Simulation summary

Formula  Space group  Method  Cell volume [Å³]  Number of formula units Z  Volume per atom [Å³]
SiH  P-3m1  rev-vdW-DF2  64.96  2  16.24